DFT results

* NaCuTe (P63/mmc): DFT (r2SCAN) unit cell volume (6 atoms) 143.3 Å³, volume per atom 23.89 Å³
* GeTiO4 (P-421m): DFT (PBE) unit-cell volume (12 atoms) 122.8 Å³
* Li8Te2SeS (I4/mmm): DFT (r2SCAN) unit-cell volume 474.0 Å³, number of formula units Z 2
* Na2LaSbTe2S2 (P2/m): DFT (r2SCAN) cell volume (Z = 1) 234.8 Å³, volume per atom 29.35 Å³
* Hf2PbC MAX phase: DFT (r2SCAN) unit cell volume 143.5 Å³, number of atoms in the cell 8
* U2Ni2In (P4/mbm): PET-OMat-S (machine-learned potential) conventional cell volume 192.7 Å³, number of atoms in the cell 10
* Ag7AuGa2Sb (Cm): DFT (r2SCAN) cell volume V 392.7 Å³, number of formula units Z 2, volume per atom 17.85 Å³
* WAsO4 (I41/a): PET-OMat-S (machine-learned potential) unit cell volume 265.2 Å³, number of formula units Z 4, volume per atom 11.05 Å³
* Zn5Se3STe (Cm): DFT (r2SCAN) unit cell volume 462.7 Å³, number of formula units Z 2
* K2HgSiTe4 (I-42m): hybrid DFT (HSE06) cell volume 546.1 Å³, number of atoms in the cell 16
* V2Ru3In (P4/mmm): hybrid DFT (HSE06) volume of the unit cell 86.52 Å³, number of formula units Z 1
* CaScCo4Si4 (P4/mmm): DFT (r2SCAN) unit cell volume (10 atoms) 140.5 Å³, volume per atom 14.05 Å³
* La3Pd3AsP2 (P63/mmc): DFT (r2SCAN) cell volume 388.4 Å³, number of atoms in the cell 18
* Ca2Pt4AgSb3 (P-4m2): DFT (r2SCAN) cell volume (Z = 1) 219.7 Å³
* Ta3NbN4O4 (C2): DFT (r2SCAN) unit cell volume 315.6 Å³, number of formula units Z 2
* KB3S5 (P1): BEEF-vdW volume of the unit cell 193.9 Å³, number of atoms in the cell 9
* SnGe2Si2 (Cm): PET-MAD-S 1.6 (machine-learned potential) unit cell volume 477.3 Å³, number of atoms in the cell 20, volume per atom 23.86 Å³
* alpha-ThC2: DFT (r2SCAN) unit cell volume (Z = 4) 188.0 Å³, volume per atom 15.67 Å³
* KTl2Bi (Fm-3m): PET-MAD-S 1.6 (machine-learned potential) conventional cell volume 535.1 Å³, number of atoms in the cell 16, volume per atom 33.44 Å³
* tetragonal GeS2 (I-42d): rSCAN cell volume (Z = 4) 287.7 Å³, volume per atom 23.98 Å³
* CsZnVCl6 (C2): r²SCAN+U+rVV10 unit cell volume (18 atoms) 530.1 Å³
* B2 IrAl: revTPSS cell volume (2 atoms) 26.73 Å³, volume per atom 13.36 Å³
* RuRh3Al4 (Im-3m): DFT (r2SCAN) cell volume (Z = 2) 210.7 Å³
* IrPdGe (P4/nmm): DFT (LDA) volume of the conventional unit cell (6 atoms) 90.17 Å³, volume per atom 15.03 Å³
* Sr3Cu2Fe2O5S2 (I4/mmm): DFT (r2SCAN) cell volume (Z = 2) 402.9 Å³
* Zr2Si3O10 (C2): MACE-MPA-0 (machine-learned potential) conventional cell volume (30 atoms) 844.5 Å³
* LaAl (Cmcm): DFT (r2SCAN) volume of the conventional unit cell (16 atoms) 424.3 Å³
* Y2SiMoO8 (I-4): DFT (r2SCAN) cell volume V 278.6 Å³, number of atoms in the cell 24
* Cd3HgSe2Te2 (P3m1): rev-vdW-DF2 cell volume V 265.6 Å³, number of formula units Z 1, volume per atom 33.20 Å³
* HfTaN2 (P4/mmm): DFT (r2SCAN) cell volume 44.22 Å³, number of atoms in the cell 4
* Sc2Pt2BiSb (P-4m2): hybrid DFT (HSE06) unit cell volume 131.2 Å³, number of atoms in the cell 6
* MnI2 (P-3m1): RPBE unit cell volume (3 atoms) 135.0 Å³